1. CoNi in Pmmn: r2SCAN minimum Co–Co interatomic distance 2.43 angstrom, minimum Ni–Ni interatomic distance 2.44 angstrom, Co–Ni nearest-neighbor distance 2.45 angstrom
2. RbAgMnBr6 in P312: r2SCAN+U+rVV10 Mn–Br nearest-neighbor distance 2.64 angstrom, Ag–Br nearest-neighbor distance 2.67 angstrom, Rb–Br nearest-neighbor distance 3.37 angstrom
3. K2NpTaO6 in Fm-3m: r2SCAN+U Ta–O nearest-neighbor distance 1.99 angstrom, Np–O nearest-neighbor distance 2.15 angstrom, K–O nearest-neighbor distance 2.93 angstrom
4. C8H8Br2Pt in P21/c: r2SCAN+rVV10 C–H nearest-neighbor distance 1.08 angstrom, Pt–C nearest-neighbor distance 2.16 angstrom, Pt–Br nearest-neighbor distance 2.45 angstrom
5. tetragonal TiAmSrO4 in I4mm: r2SCAN+U Ti–O nearest-neighbor distance 1.95 angstrom, Sr–O nearest-neighbor distance 2.40 angstrom, Am–O nearest-neighbor distance 2.45 angstrom
6. Sc2HfZr in R3m: r2SCAN Sc–Hf nearest-neighbor distance 3.17 angstrom, Sc–Zr nearest-neighbor distance 3.20 angstrom
7. orthorhombic HgAg2SiTe2Se2 in Fmm2: r2SCAN+rVV10 Si–Se nearest-neighbor distance 2.29 angstrom, Si–Te nearest-neighbor distance 2.53 angstrom, Ag–Se nearest-neighbor distance 2.61 angstrom, Hg–Te nearest-neighbor distance 2.78 angstrom
8. chalcopyrite zinc tin nitride: r2SCAN Zn–N nearest-neighbor distance 2.05 angstrom, Sn–N nearest-neighbor distance 2.07 angstrom